{"formula": "Cu4 Mo1 Pt5", "sg": "P4/mmm, tetragonal", "xc": "DFT (r2SCAN)", "DOS near EF (about ±0.4 eV) [states/eV per atom]": 0.782}
{"formula": "Ru1 Ta1 Ti1 W1", "sg": "P4mm, tetragonal", "xc": "optB86b-vdW", "DOS near EF (about ±0.4 eV) [states/eV per atom]": 0.584}
{"formula": "In1 N2 Zr4", "sg": "Cmcm, orthorhombic", "case": "V_N⁰, 28-atom simulation cell", "xc": "hybrid DFT (HSE06)", "DOS near EF (about ±0.4 eV) [states/eV per atom]": 0.365}
{"formula": "Ag1 Pt6 Sn1", "sg": "P4/mmm, tetragonal", "case": "N_i⁰, 32-atom simulation cell", "xc": "hybrid DFT (HSE06)", "DOS near EF (about ±0.4 eV) [states/eV per atom]": 0.545}
{"formula": "Co1 Si1 Ti1", "sg": "Pnma, orthorhombic", "case": "(001) biaxial strain, ε = -2.4%", "xc": "DFT (PBEsol)", "DOS near EF (about ±0.4 eV) [states/eV per atom]": 0.771, "E_strain [meV per atom]": 15.75, "mean in-plane stress σ∥ (positive = tensile) [GPa]": -8.300}
{"formula": "HfTi2N3", "sg": "P4/nmm", "xc": "DFT (r2SCAN)", "DOS near EF (about ±0.4 eV) [states/eV per atom]": 0.383}
{"formula": "Ca3 Cu1 Mn1 O5", "sg": "Imm2, orthorhombic", "xc": "LDA+SOC", "DOS near EF (about ±0.4 eV) [states/eV per atom]": 0.203, "maximum spin magnetic moment on a single atom [μB]": 2.995, "magnitude of the largest atomic orbital magnetic moment [μB]": 0.013}
{"formula": "B6 Cr1 Ta2", "sg": "P6/mmm, hexagonal", "xc": "hybrid DFT (HSE06)", "DOS near EF (about ±0.4 eV) [states/eV per atom]": 0.182, "spin polarisation in the vicinity of the Fermi level [%]": -0.72, "maximum spin magnetic moment on a single atom [μB]": 2.616}
{"formula": "Ir1 Pt4", "sg": "I4/m, tetragonal", "xc": "OFR2", "DOS near EF (about ±0.4 eV) [states/eV per atom]": 1.388}
{"formula": "ordered In1.5Al0.5NSb", "sg": "Cm, monoclinic", "xc": "optB88-vdW", "DOS near EF (about ±0.4 eV) [states/eV per atom]": 0.217}
{"formula": "Ag1 Ni2 Pb1", "sg": "I4/mmm, tetragonal", "xc": "MVS", "DOS near EF (about ±0.4 eV) [states/eV per atom]": 0.574}
{"formula": "Ag3 Au1 Ca1 In2 Mg1", "sg": "Cm, monoclinic", "xc": "DFT (PBEsol)", "DOS near EF (about ±0.4 eV) [states/eV per atom]": 0.328, "ΔH_mix relative to CaMgAu4In2 (R-3m) and CaMgAg4In2 (R-3m) [meV per atom]": -0.209}
{"formula": "La2 Mn3 P4 Rh1", "sg": "P-4m2, tetragonal", "case": "V_P⁰ (next to 4 Mn), 30-atom simulation cell", "xc": "DFT (r2SCAN)", "DOS near EF (about ±0.4 eV) [states/eV per atom]": 0.615, "spin polarisation in the vicinity of the Fermi level [%]": -8.52, "total magnetic moment per cell [μB]": 33.02, "maximum spin magnetic moment on a single atom [μB]": 3.616}
{"formula": "As3 S2 Te1 Y6", "sg": "C2/m, monoclinic", "case": "V_Y⁰ (next to 3 As, 1 S and 2 Te), 36-atom simulation cell", "xc": "hybrid DFT (HSE06)", "DOS near EF (about ±0.4 eV) [states/eV per atom]": 0.246}
{"formula": "Ge1 Hf1 Ru1", "sg": "Cc, monoclinic", "xc": "BEEF-vdW", "DOS near EF (about ±0.4 eV) [states/eV per atom]": 0.387}
{"formula": "Au1 Pt1 Sr8", "sg": "C2/m, monoclinic", "xc": "DFT (PBEsol)", "DOS near EF (about ±0.4 eV) [states/eV per atom]": 0.906, "G_VRH [GPa]": 6.88, "VRH-averaged elastic modulus E [GPa]": 17.94, "highest Gamma-point phonon wavenumber of the calculated cell [1/cm]": 131.1, "ΔH_mix relative to Sr4Pt (P2/m) and Sr4Au (P2/m) [meV per atom]": -0.261, "Poisson's ratio (Hill)": 0.303}
{"formula": "FeBe3", "sg": "P4/mmm", "xc": "r2SCAN-L", "remark": "not the ground state; doubtful: it relaxed to a cell whose proportions differ from the given one's by over 8%", "DOS near EF (about ±0.4 eV) [states/eV per atom]": 0.393, "maximum spin magnetic moment on a single atom [μB]": 1.487}
{"formula": "Sn3 Te3 Y10", "sg": "P-62m, hexagonal", "case": "Te_i⁰, 32-atom simulation cell", "xc": "DFT (PBEsol)", "DOS near EF (about ±0.4 eV) [states/eV per atom]": 0.756}
{"formula": "La1 O4 Sr1 V1", "sg": "I4mm, tetragonal", "xc": "OFR2", "DOS near EF (about ±0.4 eV) [states/eV per atom]": 0.270, "spin polarisation in the vicinity of the Fermi level [%]": 91.23, "maximum spin magnetic moment on a single atom [μB]": 1.731}
{"formula": "CaZn7O12", "sg": "Im-3", "case": "+1% biaxial strain in the (001) plane", "xc": "vdW-DF2", "DOS near EF (about ±0.4 eV) [states/eV per atom]": 0.837}
{"formula": "IrCo3Si2", "sg": "Pmc21", "case": "neutral Co-on-Ir antisite, 24-atom cell", "xc": "DFT (LDA)", "DOS near EF (about ±0.4 eV) [states/eV per atom]": 1.034, "spin polarisation in the vicinity of the Fermi level [%]": -10.55, "total magnetic moment per cell [μB]": 3.942, "maximum spin magnetic moment on a single atom [μB]": 0.492}
{"formula": "C1 Co2 Cr1 Ga1", "sg": "P4/mmm, tetragonal", "xc": "DFT (PBEsol)", "DOS near EF (about ±0.4 eV) [states/eV per atom]": 0.778, "spin polarisation in the vicinity of the Fermi level [%]": -25.52, "maximum spin magnetic moment on a single atom [μB]": 1.092}
{"formula": "Mg1 Mn1 Se2", "sg": "P4/mmm, tetragonal", "case": "3:3 superlattice", "xc": "DFT (PBEsol)", "remark": "not the ground state", "DOS near EF (about ±0.4 eV) [states/eV per atom]": 0.255, "spin polarisation in the vicinity of the Fermi level [%]": 2.12, "maximum spin magnetic moment on a single atom [μB]": 4.348}
{"formula": "Ag16 Ca6 N1", "sg": "Im-3m, cubic", "xc": "DFT (PBEsol)", "DOS near EF (about ±0.4 eV) [states/eV per atom]": 0.370}
{"formula": "Al1 Pd5", "sg": "Pmmn, orthorhombic", "xc": "revTPSS", "DOS near EF (about ±0.4 eV) [states/eV per atom]": 0.856}
{"formula": "ordered Hf0.5Zr0.5Ta2", "sg": "F-43m, cubic", "case": "Hf_Ta⁰, 24-atom simulation cell", "xc": "hybrid DFT (HSE06)", "DOS near EF (about ±0.4 eV) [states/eV per atom]": 1.520}
{"formula": "Al1 Mg14 Sn1", "sg": "P312, trigonal", "xc": "DFT (PBEsol)", "DOS near EF (about ±0.4 eV) [states/eV per atom]": 0.448}
{"formula": "distrontium copper trioxide", "sg": "Immm, orthorhombic", "case": "Ir_Sr, 1 out of 10", "xc": "hybrid DFT (HSE06)", "DOS near EF (about ±0.4 eV) [states/eV per atom]": 0.130}
{"formula": "Rh2 Sb1", "sg": "Pnma, orthorhombic", "case": "V_Sb⁰, 24-atom simulation cell", "xc": "DFT (r2SCAN)", "DOS near EF (about ±0.4 eV) [states/eV per atom]": 0.807}
{"formula": "Mg3HfAu4", "sg": "P4/mmm", "case": "Li substituting for Mg (site 1 of 2), 1 in 12", "xc": "DFT (PBEsol)", "DOS near EF (about ±0.4 eV) [states/eV per atom]": 0.455}
{"formula": "CeYRh2P2", "sg": "Pc", "xc": "DFT (PBEsol)", "DOS near EF (about ±0.4 eV) [states/eV per atom]": 1.427, "ΔH_mix relative to YRhP (I41md) and CeRhP (I41md) [meV per atom]": 1.231}
{"formula": "Ag2 S6 Ti1 V2", "sg": "C2/m, monoclinic", "xc": "OFR2", "DOS near EF (about ±0.4 eV) [states/eV per atom]": 0.503}